Simulation summary

Calculations on Ga$_{4}$Ir$_{4}$LaCa [P4/mmm] with r²SCAN yield a 450 nm reflectance of 48 %, a 550 nm reflectance of 48 %, a 633 nm reflectance of 51 % and a 650 nm reflectance of 52 %.
Calculations on BiInNi$_{6}$ [P4/mmm] with r²SCAN yield a d ln μ/d ln V of the magnetic moment μ of 5.77 and a bulk modulus of 168 GPa.
Calculations on the $\mathrm{Al_{Ga}}$–$\mathrm{Be_{Ga}}$ center in monoclinic gallium sesquioxide with HSE yield a pairing energy (energy cost of separating the pair) for Fermi level at the host's own trapped hole's level of 0.01 eV, a pairing energy (energy cost of separating the pair) for Fermi energy at mid-gap of -0.02 eV, a pairing energy (energy cost of separating the pair) for Fermi energy at the conduction band edge of -0.02 eV and a pairing energy (energy cost of separating the pair) for neutral pair from neutral constituents of -0.01 eV.
With PET-MAD-S 1.6 (machine-learned potential), we obtain for AlGa$_{2}$BP$_{4}$ [P3m1] a lowest zone-centre optic mode frequency (negative when imaginary) of 77.46 cm^-1.